Computed values

crystal  symmetry  system  theory  remark  result
InGaAlSb3  Cm  -1.5% uniaxial strain along [001]  DFT (PBEsol)  -  E_strain 1.042 meV per atom; longitudinal stress in uniaxial tension (+) or compression (−) -0.715 GPa
2H-vanadium ditelluride  P63/mmc, hexagonal  -  r2SCAN+D3(BJ)  doubtful  lowest zone-centre optic mode frequency (negative when imaginary) 22.20 cm-1
iridium oxide (101)/triclinic HZO (110) [baddeleyite (110)] interface  -  -  r2SCAN+rVV10  this method failed a lab check: work of separation  separation work 1.61 J m⁻²
a-SiBCaOxNy (Si:B:Ca = 62:28:10, O:N = 42:58)  -  -  r2SCAN+rVV10  a learned potential made the glass  longitudinal speed of sound 7.89 km s⁻¹; transverse sound velocity 4.47 km s⁻¹